First-principles data

Q: What does r2SCAN+rVV10 give for TlCdBr₃ (thallium cadmium bromide) in Pnma, no. 62?
A: The phonon contribution to the entropy (T = 50 K) is 61.5 J/(mol K), the phonon contribution to the entropy (T = 100 K) is 127.0 J/(mol K), the phonon contribution to the entropy (T = 200 K) is 207.0 J/(mol K), the phonon contribution to the entropy (T = 298 K) is 255.5 J/(mol K), the phonon contribution to the entropy (T = 600 K) is 342.0 J/(mol K) and the phonon contribution to the entropy (T = 1000 K) is 405.5 J/(mol K).

Task: estimate the r2SCAN+rVV10, harmonic result for intermetallic CaRhBi₂ in P4/nmm, no. 129.
Answer: upper-to-lower edge frequency ratio of the lowest phonon band gap (r2SCAN, 1 if no gap) 1.16, r2SCAN-calculated energy of zero-point motion 20.3 meV/atom and S_vib(298 K, r2SCAN) 177.6 J/(mol K)